Calculated properties

When MgCoNi2C (P4/mmm) is calculated with PET-OMat-S (machine-learned potential), the elastic constant C44 is 69.61 GPa, the Poisson's ratio (Hill average) is 0.311, the longitudinal speed of sound in a polycrystal is 6.661 km/s, the transverse speed of sound in a polycrystal is 3.489 km/s and the elastic Debye temperature is 523.6 K.
We ran PET-OMat-S (machine-learned potential) on GaAl3BAs5 (R3m) and found that its elastic constant C44 is 38.10 GPa, its Poisson's ratio (Hill average) is 0.252, its Vickers hardness (empirical estimate) is 6.395 GPa, its longitudinal speed of sound in a polycrystal is 5.580 km/s, its transverse speed of sound in a polycrystal is 3.213 km/s and its elastic Debye temperature is 380.8 K.
When hexagonal Zr₄AlC₂As (P6̄m2) is calculated with PET-OMAD-S (machine-learned potential), the elastic constant C44 is 103.4 GPa, the Poisson's ratio (Hill average) is 0.241, the longitudinal speed of sound in a polycrystal is 6.274 km/s, the transverse speed of sound in a polycrystal is 3.665 km/s and the elastic Debye temperature is 475.6 K.
When rhombohedral Mg₂Zr₂Pt₃ intermetallic (R3̄m) is calculated with PET-OMat-S (machine-learned potential), the elastic constant C44 is 37.98 GPa, the Poisson's ratio (Hill average) is 0.348, the longitudinal speed of sound in a polycrystal is 4.019 km/s, the transverse speed of sound in a polycrystal is 1.941 km/s and the elastic Debye temperature is 241.8 K.
When rhombohedral B₂Al₅As₄Bi₃ (R3m) is calculated with PET-OMat-S (machine-learned potential), the elastic constant C44 is 29.13 GPa, the Poisson's ratio (Hill average) is 0.297, the longitudinal speed of sound in a polycrystal is 4.251 km/s, the transverse speed of sound in a polycrystal is 2.283 km/s and the elastic Debye temperature is 261.6 K.
We ran MACE-MPA-0 (machine-learned potential) on tetragonal titanium cobalt germanide (TiCo₄Ge₆) (I4̄2m) and found that its elastic constant C44 is 60.48 GPa, its Poisson's ratio (Hill average) is 0.325, its longitudinal speed of sound in a polycrystal is 5.595 km/s, its transverse speed of sound in a polycrystal is 2.847 km/s and its elastic Debye temperature is 389.4 K.
We ran MACE-MPA-0 (machine-learned potential) on rhombohedral strontium lanthanum tin oxide (SrLa₂SnO₆) (R3) and found that its elastic constant C44 is 42.93 GPa, its Poisson's ratio (Hill average) is 0.313, its longitudinal speed of sound in a polycrystal is 5.170 km/s, its transverse speed of sound in a polycrystal is 2.698 km/s and its elastic Debye temperature is 354.5 K.
We ran PET-OMat-S (machine-learned potential) on Mg2AuZn3 (R-3m) and found that its elastic constant C44 is 35.09 GPa, its Poisson's ratio (Hill average) is 0.296, its longitudinal speed of sound in a polycrystal is 4.134 km/s, its transverse speed of sound in a polycrystal is 2.227 km/s and its elastic Debye temperature is 286.6 K.
We ran DFT (PBEsol) on cubic titanium cobalt silicide (TiCoSi) (F4̄3m) and found that its elastic constant C44 is 45.48 GPa, its Poisson's ratio (Hill average) is 0.363, its longitudinal speed of sound in a polycrystal is 6.765 km/s, its transverse speed of sound in a polycrystal is 3.139 km/s and its elastic Debye temperature is 436.5 K.
We ran PET-OMat-S (machine-learned potential) on VRuGa (P63/mmc) and found that its elastic constant C44 is 3.44 GPa and its Poisson's ratio (Hill average) is 0.421.
When WTiSi3C5 (P3m1) is calculated with PET-OMat-S (machine-learned potential), the elastic constant C44 is 53.81 GPa, the Poisson's ratio (Hill average) is 0.308, the longitudinal speed of sound in a polycrystal is 7.431 km/s, the transverse speed of sound in a polycrystal is 3.912 km/s and the elastic Debye temperature is 576.0 K.
When rhombohedral magnesium indium tin oxide (MgIn₂SnO₆) (R3) is calculated with DFT (r2SCAN), the elastic constant C44 is 73.89 GPa, the Poisson's ratio (Hill average) is 0.296, the longitudinal speed of sound in a polycrystal is 6.411 km/s, the transverse speed of sound in a polycrystal is 3.448 km/s and the elastic Debye temperature is 500.8 K.
We ran MACE-MPA-0 (machine-learned potential) on tetragonal zirconium molybdenum nitride (ZrMoN₂) (P4/mmm) and found that its elastic constant C44 is 57.44 GPa, its Poisson's ratio (Hill average) is 0.354, its longitudinal speed of sound in a polycrystal is 7.154 km/s, its transverse speed of sound in a polycrystal is 3.399 km/s and its elastic Debye temperature is 507.2 K.
We ran DFT (PBEsol) on trigonal cesium strontium manganese bromide (Cs₂SrMnBr₆) (P3̄m1) and found that its elastic constant C44 is 3.27 GPa, its largest spin moment on one atom is 4.475 μB, its Poisson's ratio (Hill average) is 0.258, its longitudinal speed of sound in a polycrystal is 2.046 km/s, its transverse speed of sound in a polycrystal is 1.169 km/s and its elastic Debye temperature is 116.4 K.
When tetragonal copper gallium scandium telluride (Cu₂GaScTe₄) (I4̄) is calculated with MACE-MPA-0 (machine-learned potential), the elastic constant C44 is 17.52 GPa, the Poisson's ratio (Hill average) is 0.372, the longitudinal speed of sound in a polycrystal is 3.415 km/s, the transverse speed of sound in a polycrystal is 1.539 km/s and the elastic Debye temperature is 166.7 K.
When LaNiO2 (P4/mmm) is calculated with hybrid DFT (HSE06) (remark: doubtful), the elastic constant C44 is 38.33 GPa, the largest spin moment on one atom is 1.023 μB, the Poisson's ratio (Hill average) is 0.308, the longitudinal speed of sound in a polycrystal is 5.801 km/s, the transverse speed of sound in a polycrystal is 3.058 km/s and the elastic Debye temperature is 431.2 K.